Calculated properties

## Ru4PdGa5 in P4/mmm
r2SCAN results
distance to the convex hull: 23 meV/atom
E_coh: 4.75 eV atom⁻¹
DOS(EF): 0.61 per eV per atom
bare Sommerfeld coefficient: 14.3 mJ/(mol K²)
density: 10.45 g cm⁻³

## La2Ni3RhSn4 in P-4m2
r2SCAN results
distance to the convex hull: 19 meV/atom
E_coh: 4.66 eV atom⁻¹
DOS(EF): 0.55 per eV per atom
bare Sommerfeld coefficient: 13.0 mJ/(mol K²)
density: 8.28 g cm⁻³
SOC-corrected formation energy: -0.627 eV atom⁻¹

## LaMg10Zn2 in Fmmm
r2SCAN results
distance to the convex hull: 7 meV/atom
E_coh: 1.96 eV atom⁻¹
DOS(EF): 0.34 per eV per atom
bare Sommerfeld coefficient: 10.5 mJ/(mol K²)
density: 2.95 g cm⁻³

## Ba3Zn8In3 in Immm
r2SCAN results
distance to the convex hull: 139 meV/atom
E_coh: 2.04 eV atom⁻¹
DOS(EF): 0.58 per eV per atom
bare Sommerfeld coefficient: 19.0 mJ/(mol K²)
density: 6.33 g cm⁻³

## Ir4PtAl5 in P4/mmm
r2SCAN results
distance to the convex hull: 31 meV/atom
E_coh: 6.23 eV atom⁻¹
DOS(EF): 0.17 per eV per atom
bare Sommerfeld coefficient: 4.0 mJ/(mol K²)
density: 13.37 g cm⁻³
SOC-corrected formation energy: -0.991 eV atom⁻¹

## W4FeIr5 in P4/mmm
r2SCAN results
distance to the convex hull: 31 meV/atom
E_coh: 7.48 eV atom⁻¹
DOS(EF): 0.44 per eV per atom
bare Sommerfeld coefficient: 10.3 mJ/(mol K²)
density: 19.96 g cm⁻³
SOC-corrected formation energy: -0.256 eV atom⁻¹

## La2Rh3CuP4 in P-4m2
r2SCAN results
distance to the convex hull: 16 meV/atom
E_coh: 5.29 eV atom⁻¹
DOS(EF): 0.42 per eV per atom
bare Sommerfeld coefficient: 10.0 mJ/(mol K²)
density: 7.56 g cm⁻³

## Fe4SnAs12 in Im-3
r2SCAN results
distance to the convex hull: 59 meV/atom
E_coh: 3.36 eV atom⁻¹
DOS(EF): 0.22 per eV per atom
bare Sommerfeld coefficient: 9.0 mJ/(mol K²)
density: 7.03 g cm⁻³
SOC-corrected formation energy: -0.045 eV atom⁻¹

## LaYAs2 in P4/mmm
r²SCAN+rVV10 results
distance to the convex hull: 48 meV/atom
E_coh: 5.46 eV atom⁻¹
DOS(EF): 0.06 per eV per atom
bare Sommerfeld coefficient: 0.52 mJ/(mol K²)
density: 5.79 g cm⁻³

## CaSc4Ir5 in P4/mmm
r2SCAN results
distance to the convex hull: 44 meV/atom
E_coh: 6.33 eV atom⁻¹
DOS(EF): 0.24 per eV per atom
bare Sommerfeld coefficient: 5.7 mJ/(mol K²)
density: 11.45 g cm⁻³
SOC-corrected formation energy: -0.922 eV atom⁻¹

## Sc3Cu2Ga in P-3m1
r2SCAN results
distance to the convex hull: 7 meV/atom
E_coh: 4.20 eV atom⁻¹
DOS(EF): 0.68 per eV per atom
bare Sommerfeld coefficient: 9.54 mJ/(mol K²)
density: 5.22 g cm⁻³

## LaFeGa4 in Pmma
r2SCAN results
distance to the convex hull: 107 meV/atom
E_coh: 3.71 eV atom⁻¹
DOS(EF): 0.39 per eV per atom
bare Sommerfeld coefficient: 5.46 mJ/(mol K²)
density: 7.13 g cm⁻³

## Mg4IrPd3 in P4/mmm
r2SCAN results
distance to the convex hull: 8 meV/atom
E_coh: 3.92 eV atom⁻¹
DOS(EF): 0.27 per eV per atom
bare Sommerfeld coefficient: 5.12 mJ/(mol K²)
density: 8.20 g cm⁻³
SOC-corrected formation energy: -0.628 eV atom⁻¹

## CaMg2Rh3O8 in R3m
r2SCAN results
distance to the convex hull: 61 meV/atom
E_coh: 5.01 eV atom⁻¹
DOS(EF): 0.09 per eV per atom
bare Sommerfeld coefficient: 2.9 mJ/(mol K²)
density: 5.35 g cm⁻³

## La3O4Te in P4/mmm
r2SCAN results
distance to the convex hull: 102 meV/atom
E_coh: 6.43 eV atom⁻¹
DOS(EF): 0.33 per eV per atom
bare Sommerfeld coefficient: 6.16 mJ/(mol K²)
density: 5.97 g cm⁻³
SOC-corrected formation energy: -3.257 eV atom⁻¹

## TiNb2Se4S2 in R3m
r²SCAN+rVV10 results
distance to the convex hull: 83 meV/atom
E_coh: 5.05 eV atom⁻¹
DOS(EF): 0.32 per eV per atom
bare Sommerfeld coefficient: 6.75 mJ/(mol K²)
density: 5.26 g cm⁻³

## YMg4Zn2 in P42/mnm
r2SCAN results
distance to the convex hull: 59 meV/atom
E_coh: 2.13 eV atom⁻¹
DOS(EF): 0.42 per eV per atom
bare Sommerfeld coefficient: 6.86 mJ/(mol K²)
density: 3.55 g cm⁻³

## Ru5Rh7 in Cmmm
r2SCAN results
distance to the convex hull: 37 meV/atom
E_coh: 5.77 eV atom⁻¹
DOS(EF): 0.91 per eV per atom
bare Sommerfeld coefficient: 25.6 mJ/(mol K²)
density: 12.45 g cm⁻³

## V3WO4(PO4)4 in P2
r²SCAN+U+rVV10 results
distance to the convex hull: 8 meV/atom
DOS(EF): 0.37 per eV per atom
bare Sommerfeld coefficient: 24.6 mJ/(mol K²)
density: 4.22 g cm⁻³
DOS at EF with SOC: 0.37 per eV per atom

## CrCoRh6 in P4/mmm
r2SCAN results
distance to the convex hull: 19 meV/atom
E_coh: 5.17 eV atom⁻¹
DOS(EF): 0.89 per eV per atom
bare Sommerfeld coefficient: 16.72 mJ/(mol K²)
density: 11.31 g cm⁻³

## NiRhIr in Imm2
r2SCAN results
distance to the convex hull: 36 meV/atom
E_coh: 5.72 eV atom⁻¹
DOS(EF): 1.27 per eV per atom
bare Sommerfeld coefficient: 8.97 mJ/(mol K²)
density: 15.22 g cm⁻³
SOC-corrected formation energy: 0.002 eV atom⁻¹

## Nb3VMo4 in Pmmm
r2SCAN results
distance to the convex hull: 25 meV/atom
E_coh: 5.92 eV atom⁻¹
DOS(EF): 0.58 per eV per atom
bare Sommerfeld coefficient: 10.96 mJ/(mol K²)
density: 9.20 g cm⁻³

## MgRu4Si3 in P4/mmm
r2SCAN results
distance to the convex hull: 0.0 meV/atom
E_coh: 5.69 eV atom⁻¹
DOS(EF): 0.41 per eV per atom
bare Sommerfeld coefficient: 7.84 mJ/(mol K²)
density: 8.38 g cm⁻³

## Co14NiIr in P4/mmm
r2SCAN results
distance to the convex hull: 16 meV/atom
E_coh: 4.86 eV atom⁻¹
DOS(EF): 0.75 per eV per atom
bare Sommerfeld coefficient: 28.3 mJ/(mol K²)
density: 10.04 g cm⁻³
SOC-corrected formation energy: 0.010 eV atom⁻¹

## SrMg11Zn in C2/m
r2SCAN results
distance to the convex hull: 12 meV/atom
E_coh: 1.75 eV atom⁻¹
DOS(EF): 0.36 per eV per atom
bare Sommerfeld coefficient: 11.2 mJ/(mol K²)
density: 2.26 g cm⁻³

## Sc2NbFe9 in R-3m
r2SCAN results
distance to the convex hull: 103 meV/atom
E_coh: 4.71 eV atom⁻¹
DOS(EF): 0.52 per eV per atom
bare Sommerfeld coefficient: 14.6 mJ/(mol K²)
density: 6.85 g cm⁻³

## Pd12AgAl3 in P4/mmm
r2SCAN results
distance to the convex hull: 49 meV/atom
E_coh: 4.39 eV atom⁻¹
DOS(EF): 0.79 per eV per atom
bare Sommerfeld coefficient: 29.6 mJ/(mol K²)
density: 10.32 g cm⁻³

## Sc4GeAs2S in P2/m
r2SCAN results
distance to the convex hull: 20 meV/atom
E_coh: 5.14 eV atom⁻¹
DOS(EF): 0.15 per eV per atom
bare Sommerfeld coefficient: 2.80 mJ/(mol K²)
density: 4.51 g cm⁻³

## Mn3FePt12 in P4/mmm
r2SCAN results
distance to the convex hull: 2 meV/atom
E_coh: 5.62 eV atom⁻¹
DOS(EF): 0.71 per eV per atom
bare Sommerfeld coefficient: 27.0 mJ/(mol K²)
density: 17.86 g cm⁻³
SOC-corrected formation energy: -0.442 eV atom⁻¹

## Y2IrSi3 in Fmmm
r2SCAN results
distance to the convex hull: 0.0 meV/atom
E_coh: 5.90 eV atom⁻¹
DOS(EF): 0.26 per eV per atom
bare Sommerfeld coefficient: 3.72 mJ/(mol K²)
density: 6.49 g cm⁻³
SOC-corrected formation energy: -0.998 eV atom⁻¹

## Zr2TaAl in Pmmm
r2SCAN results
distance to the convex hull: 112 meV/atom
E_coh: 5.93 eV atom⁻¹
DOS(EF): 0.76 per eV per atom
bare Sommerfeld coefficient: 7.16 mJ/(mol K²)
density: 8.12 g cm⁻³
SOC-corrected formation energy: -0.194 eV atom⁻¹

## LaIr2SnAs in P4/nmm
r2SCAN results
distance to the convex hull: 21 meV/atom
E_coh: 5.68 eV atom⁻¹
DOS(EF): 0.33 per eV per atom
bare Sommerfeld coefficient: 3.85 mJ/(mol K²)
density: 11.62 g cm⁻³
SOC-corrected formation energy: -0.803 eV atom⁻¹